Calculated properties

Formula & Symmetry & Theory & Result \\
\hline
monoclinic Ba3Sb2S7 & C2/c, #15 & r²SCAN+rVV10 & unit cell volume 2774 Å³; number of atoms in the cell 96 \\
cubic ErPd2In & Fm-3m, #225 & r2SCAN & unit cell volume 300.3 Å³; number of formula units Z 4 \\